r2SCAN+rVV10 with HSE06 band edges run on SrCaMgSbAs [Cmc21], Sb vacancy finished: no-phonon line energy for electron trapping by the defect in charge state +2 = 1.11 eV, reorganization energy for electron capture by the q = +2 defect = 0.32 eV, mean phonon energy Eph for capture of an electron by the +2 charge state = 22 meV, Huang–Rhys factor (lower bound) for electron capture in the +2 charge state = 14.3, classical ΔEb for nonradiative electron capture at charge +2 = 0.49 eV, photoluminescence peak energy for radiative recombination of a conduction-band electron with the defect in charge state +2 = 0.79 eV
HSE06 run on Na6LaSb3 [Immm, No. 71] finished: calculated Eg (direct) = 1.03 eV, density = 3.73 g/cm^3, energy above the convex hull of competing phases = 74 meV/atom
r²SCAN run on TlVO2(SO4)·3H2O [P2_1, No. 4] finished: αe = 12.6, hole Fröhlich coupling constant = 12.9, average longitudinal optical (LO) phonon energy = 41 meV
r2SCAN + SOC run on Cs2Mg2InCl7 [I4/mmm, No. 139] finished: spin-splitting energy ΔE (VB) = 0.00 meV, VB spin-splitting coefficient α = 0.00 eV Å, CB spin splitting = 0.00 meV, CB spin-splitting coefficient α = 0.00 eV Å
r²SCAN run on Hf4NbC4 [I4/m, No. 87] finished: intraband plasma frequency = 3.81 eV, square root of the mean-square Fermi velocity = 3.99 ×10⁵ m/s, electrical resistivity times electron MFP = 15.2 ×10⁻¹⁶ Ω m², lowest free-carrier plasma energy = 3.33 eV, largest principal value of ωp = 4.03 eV, ρ × λ (best axis) = 14.6 ×10⁻¹⁶ Ω m²
r²SCAN run on Ba4Zn4N [I4/mmm] finished: ⟨q_Bader⟩(Ba) = 1.14 e, ⟨q_Bader⟩(Zn) = -0.72 e, ⟨q_Bader⟩(N) = -1.69 e
r²SCAN run on Ti6CN2 [P4_2/mnm, No. 136] finished: plasma energy ħω_p = 3.4 eV, ⟨v_F²⟩^(1/2) = 0.33 ×10⁶ m/s, logarithmic average phonon frequency ω_log = 33 meV, root-mean-square phonon energy ħω_2 weighted by electron–phonon coupling = 41 meV, λ⟨ω²⟩ = 540 meV², energy below which phonons contribute 50% of the EPC constant λ = 31 meV
r²SCAN run on Sc2WC2 [C2/c, No. 15] finished: elongation of the Wulff polyhedron = 1.04, flatness of the Wulff construction = 1.1, surface area fraction of the dominant form on the equilibrium crystal shape = 56 %, ⟨γ⟩_Wulff = 1.809 J/m², formation energy of a 5 nm nanoparticle = -0.353 eV atom⁻¹, equilibrium morphology sphericity = 0.86